Computed values

Calculations on an Ag (001) coating on Si2N2O (110) (sinoite structure) with r2SCAN+rVV10 (remark: this method failed its lab check) yield a work of separation of 1.18 J/m², a work of adhesion (at most twice the metal's surface energy) of 1.18 J/m² and a contact angle of 95 degrees.
With r2SCAN+rVV10, we obtain for a R-3m Bi3Se4 (0001)/Fm-3m CaF2 (111) stack (remark: this method failed a lab check: work of separation) a work of separation of 0.206 J/m².
With r2SCAN+rVV10, we obtain for a Pm-3m RbMnF3 (100)/F-43m InP (100) stack a work of separation of 0.805 J/m², a shortest distance across of 2.20 Å and an interface dipole of 0.250 eV.
Calculations on a P63mc CuI (11-20)/Ia-3 Lu2O3 (100) stack with r2SCAN+rVV10 yield a work of separation of 1.01 J/m², a shortest distance across of 1.85 Å and an interface dipole of 1.33 eV.
Calculations on a P63/mmc Sr (0001)/R-3m CaUO4 (01-12) stack with r2SCAN+rVV10 (remark: this method failed a lab check: work of separation) yield a work of separation of 1.89 J/m².
With r2SCAN+rVV10, we obtain for a F-43m BAs (110)/Pnma GdScO3 (001) stack a work of separation of 2.16 J/m², a shortest distance across of 1.43 Å and an interface dipole of 3.38 eV.
Calculations on a Fm-3m CeO2 (111)/P4/nmm BaHI (001) stack with r2SCAN+rVV10 yield a work of separation of 0.31 J/m², a shortest distance across of 2.58 Å and an interface dipole of -0.54 eV.
Calculations on a P63mc CdSe (10-10)/Fm-3m SrSe (100) stack with r2SCAN+rVV10 yield a work of separation of 0.45 J/m², a shortest distance across of 2.74 Å and an interface dipole of 1.53 eV.
Calculations on Cmcm KCuO2(110) on P63/mmc MoTe2(0001) with r2SCAN+rVV10 yield a work of separation of 0.241 J/m², a shortest distance across of 3.37 Å and an interface dipole of -0.843 eV.
Calculations on a Fm-3m ZrN (100)/P4/mmm FeNi (001) stack with r2SCAN+rVV10 yield a work of separation of 3.09 J/m², a shortest distance across of 2.15 Å and a contact potential of -2.44 eV.
Calculations on Pmn21 Cu2HgSiS4(110) on Pnnm PtO2(110) with r2SCAN+rVV10 yield a work of separation of 1.17 J/m², a shortest distance across of 1.95 Å and an interface dipole of -2.33 eV.
Calculations on a Fm-3m NiO (100)/Fm-3m PbSe (100) stack with r2SCAN+rVV10 yield a work of separation of 0.90 J/m², a shortest distance across of 2.74 Å and an interface dipole of 0.58 eV.
With r2SCAN+rVV10, we obtain for a F-43m BN (110)/Pnma GeS (001) stack, lattice match 3 a work of separation of 0.539 J/m², a shortest distance across of 2.17 Å and an interface dipole of 0.798 eV.
Calculations on a R-3m Ba3P2O8 (0001)/R-3c Ga2O3 (01-12) stack with r2SCAN+rVV10 yield a work of separation of 0.77 J/m², a shortest distance across of 1.92 Å and an interface dipole of -2.39 eV.
With r2SCAN+rVV10, we obtain for a Cu (001) coating on NiSi (111) (MnP structure) a work of separation of 3.09 J/m², a work of adhesion (at most twice the metal's surface energy) of 3.09 J/m², a contact angle of 58 degrees and a spacing of 1.56 Å.
With r2SCAN+rVV10, we obtain for Im-3m Li(111) on I4/mcm Mo5Ge3(110), fit 4 a work of separation of 2.37 J/m², a shortest distance across of 2.42 Å and a contact potential of -1.93 eV.
Calculations on an I4/mmm TiAl3 (101)/R3m InSe (0001) stack with r2SCAN+rVV10 (remark: this method failed a lab check: work of separation) yield a work of separation of 1.19 J/m².
Calculations on Cmcm YSi(001) on Fd-3m MgAl2O4(110) with r2SCAN+rVV10 (remark: this method failed a lab check: work of separation) yield a work of separation of 1.43 J/m².
With r2SCAN+rVV10, we obtain for an Ag (001) coating on WO3 (−101) (monoclinic tungsten trioxide structure) (remark: this method failed a lab check: a work of adhesion's change between two substrates) a work of separation of 0.720 J/m², a work of adhesion (at most twice the metal's surface energy) of 0.718 J/m² and a contact angle of 116 degrees.
With r2SCAN+rVV10, we obtain for a P63/mmc Hf2S (10-12)/I4/mmm Mn2Au (103) stack a work of separation of 3.20 J/m², a shortest distance across of 2.75 Å and a contact potential of -0.47 eV.
Calculations on a P6/mmm AlB2 (10-12)/P42/mnm MgSb2O6 (001) stack with r2SCAN+rVV10 (remark: this method failed a lab check: work of separation) yield a work of separation of 4.34 J/m².
With r2SCAN+rVV10, we obtain for a Pmmn CuTe (001)/C2/c Nb2O5 (001) stack (remark: this method failed a lab check: work of separation) a work of separation of 0.252 J/m².
With r2SCAN+rVV10, we obtain for a P4/nmm CuMnAs (001)/Pnma InSbS3 (001) stack (remark: this method failed a lab check: work of separation) a work of separation of 1.27 J/m².
Calculations on an Au (111) coating on In2O3 (0001) (corundum structure) with r2SCAN+rVV10 (remark: this method failed a lab check: a work of adhesion's change between two substrates) yield a work of separation of 1.11 J/m², a work of adhesion (at most twice the metal's surface energy) of 1.11 J/m² and a contact angle of 95 degrees.